Calculated properties

Within r2SCAN meta-GGA, the (100) surface of Ba2Bi in I4/mmm (7.8 Å film) is found to have a mean nearest-neighbour distance of 3.586 angstrom, a film thickness t from the outermost nuclear positions of 6.802 angstrom and a shortest interatomic contact of 3.398 angstrom.
CSiSn₂ in No. 156 (-1% uniaxial strain along [0001]) was studied in r2SCAN meta-GGA (remark: without LO-TO splitting), where its highest-frequency Γ mode without LO–TO splitting equals 553 cm⁻¹.
K2LiBO3 in C2 (at 300 K) was studied in r2SCAN meta-GGA, where its cutoff frequency for 50% of the phonon heat transport in 100 nm grains equals 62 cm⁻¹ and its cutoff frequency for 90% of the phonon heat transport in 100 nm grains equals 190 cm⁻¹.
SrSO₃ (strontium sulfite) in No. 11 was studied in r2SCAN shifted to the HSE06 gap, where its direct-transition absorption onset at α = 1 × 10⁴ cm⁻¹ equals 6.03 eV, its calculated absorption onset energy minus bandgap equals 0.06 eV, its direct-transition absorption onset at α = 10 × 10⁴ cm⁻¹ equals 6.50 eV, its direct optical absorption coefficient α at λ = 589 nm equals 0.00 per μm and its ideal PCE at 0.5 μm absorber thickness (direct transitions only) equals 0.0 %.
Within r2SCAN meta-GGA, Ga3Al2Bi2Sb3 in C2 is found to have a density of 5.746 g/cm³, a mean nearest-neighbour distance of 2.681 angstrom, an a-axis length of 13.93 angstrom, a b of 6.231 angstrom, a lattice parameter c of 9.848 angstrom and a cell angle beta (conventional cell) of 135.0 °.
Ac₂BiNiO₆ in No. 12 was studied in HSE06 hybrid DFT, where its calculated bandgap energy equals 0.00 eV.
Within r2SCAN meta-GGA, La substituting for Sc in rock-salt ScN in Fm-3m (1 in 16) (remark: doubtful) is found to have a substitutional energy of 3.65 eV.
Mo₃Ni₂O₈ in No. 186 was studied in r2SCAN+U, with HSE06's ε∞, where its maximum electromechanical coupling coefficient k_t² equals 1.2 %, its piezoelectric voltage coefficient g_33 along the direction of its maximum equals 68.2 mV m/N, its max. harvester FoM e31,f²/ε equals 5.6 GPa and its maximum thickness-shear mode (TSM) coupling k² equals 7.6 %.
CaO₃Tc in No. 62 was studied in r2SCAN meta-GGA, where its Pugh's ductility index (B/G) equals 2.08, its longitudinal speed of sound equals 7.65 km/s, its shear-wave speed c_s equals 4.14 km/s, its average acoustic velocity equals 4.62 km/s, its characteristic Debye temperature Θ equals 608 K and its lower limit of lattice thermal conductivity equals 1.7 W/(m·K).
Within r2SCAN and HSE06, NaO₆RuSr₃ in No. 167 is found to have a total (electronic + ionic) dielectric constant of 14.1.
BaV2(P2O7)2 in C2/c was studied in HSE06 hybrid DFT, where its largest unsigned sphere-projected magnetic moment among vanadium sites equals 1.55 μ_B.
Within r2SCAN+rVV10, Cu₂MnSSnTe₃ in No. 8 is found to have a mean atoms-in-molecules (AIM) basin volume for Cu of 16.1 Å^3, a mean atoms-in-molecules (AIM) basin volume for Mn of 16.3 Å^3, a mean atoms-in-molecules (AIM) basin volume for Sn of 24.3 Å^3, a mean atoms-in-molecules (AIM) basin volume for Te of 37.3 Å^3 and a mean atoms-in-molecules (AIM) basin volume for S of 26.4 Å^3.
Within r2SCAN meta-GGA, Pb₂S₅Se₂Zn₅ in No. 160 is found to have an atomic volume of 24.1 Å3/atom.
Ag₈Al in No. 139 was studied in r2SCAN+SOC, where its heat of formation equals -0.01 eV atom⁻¹.
GaO₃Sc in No. 185 was studied in r2SCAN meta-GGA (remark: signs depend on the cell's orientation), where its piezoelectric coefficient d15 equals 0.7 pC/N, its piezoelectric coefficient d31 equals 0.8 pC/N and its piezoelectric coefficient d33 equals -2.5 pC/N.
B₂BaHfO₆ in No. 167 was studied in r2SCAN meta-GGA, where its frequency of the most intense IR-active phonon equals 1238 cm⁻¹, its highest infrared intensity among the vibrational modes equals 6920 km/mol, its total IR intensity equals 10377 km/mol and its highest longitudinal-optic (LO) polar mode frequency equals 1405 cm⁻¹.
The neutral point defect V_Te in Bi₄MgTe₇ in No. 164 was studied in r2SCAN+rVV10, where its change in net magnetic moment per vacancy equals 0.00 μ_B.
As measured, MnWO4 (P2/c) has a density of 7.2 g/cm³ (huebnerite, mineral, from specific gravity). Within r2SCAN+U, MnWO4 in P2/c is found to have a density of 7.22 g/cm³ and a formation energy ΔE_cp relative to the most competing phases of -96 meV atom⁻¹.
Within B3LYP, O₈Sn₃Sr₂ in No. 12 is found to have an atomic volume of 15.3 Å3/atom.
CaAg2SnS4 in I-42m was studied in r2SCAN and r2SCAN+rVV10, where its maximum Pockels coefficient r_max equals 4.22 pm/V, its largest EO figure of merit n³r equals 57.3 pm/V and its largest n³r divided by the dielectric constant along the field equals 6.69 pm/V.
Within vdW-DF2, Hf₃SSe₉Sn₂ in No. 156 is found to have a heat of formation of -0.94 eV atom⁻¹.
Within revPBE, Cs₂O₁₂TeW₃ in No. 173 is found to have a shear modulus of a randomly oriented polycrystal of 17.1 GPa, a polycrystalline Young's modulus E of 44.4 GPa, a Poisson coefficient ν in the isotropic approximation of 0.295, a second-order elastic constant C11 of 111 GPa, a second-order elastic constant C12 of 49.8 GPa and a second-order elastic constant C13 of 16.9 GPa.
CaCu₄Pd in No. 216 (on the lattice of CaPdAg4) was studied in OFR2, where its density of states N(E) averaged over approximately E_F ± 0.2 eV equals 0.349 states/eV per atom.
AgN₇P₄ in No. 31 was studied in r2SCAN meta-GGA, where its shear elastic modulus equals 76.0 GPa, its E-modulus equals 186 GPa, its Poisson coefficient equals 0.23, its density equals 3.99 g/cm³, its bulk modulus under hydrostatic loading equals 113 GPa and its universal anisotropy index (5G_V/G_R + K_V/K_R − 6) equals 0.57.